First-principles data

When Ti₃Nb₃Sn₂ [R32] is calculated with DFT (r2SCAN), the n(Sn 5p) per atom summed over filled states is 3.1 and the Sn 5p-band center vs. E_F (occupied states) is -3.13 eV. We ran r²SCAN+rVV10 on amorphous B₀.₅₁Si₀.₄₉O₁.₇₄₅ (remark: a learned potential made the glass) and found that its v_L is 4.75 km/s and its shear wave velocity is 2.73 km/s.